formula, symmetry, method, result
Ga3InAu2, No. 115, r2SCAN, energy above hull (E_hull) 23 meV/atom; E_coh 3.18 eV per atom; density of states at the Fermi level 0.30 per eV per atom; bare linear specific-heat coefficient γb 4.20 mJ/(mol K²); theoretical density 9.83 g/cm³; ΔHf (incl. SOC) -0.247 eV per atom
CrBO3, No. 167, r²SCAN+U, phonon entropy Sph(50 K) 1.0 J/(mol K); phonon entropy Sph(100 K) 6.5 J/(mol K); phonon entropy Sph(200 K) 29.5 J/(mol K); phonon entropy Sph(298 K) 54.5 J/(mol K); phonon entropy Sph(600 K) 117.5 J/(mol K); phonon entropy Sph(1000 K) 174.0 J/(mol K)
Rh4Fe3Ge, No. 123, r2SCAN, energy above hull (E_hull) 20 meV/atom; E_coh 5.26 eV per atom; density of states at the Fermi level 0.37 per eV per atom; bare linear specific-heat coefficient γb 6.88 mJ/(mol K²); theoretical density 10.15 g/cm³
CrVO4-type InPO4, Cmcm, r2SCAN, lowest zone-center optical phonon frequency (negative if imaginary) 92.97 cm^-1; orientation-averaged linear thermal expansion coefficient αL(300 K) 5.397 ppm/K; Grüneisen coefficient at a temperature of 300 K 0.681; Cp (300 K) 99.24 J/(mol K); S(298.15 K) 98.70 J/(mol K)